Au2CaGa6 in P4/mmm, #123 / r2SCAN / E_hull: 153 meV per atom / cohesive energy Ec: 3.12 eV/atom / DOS at the Fermi level: 0.41 per eV per atom / bare electronic specific heat coefficient γ: 8.64 mJ/(mol K²) / ρ: 8.22 g/cm^3 / formation enthalpy with spin-orbit coupling: -0.243 eV/atom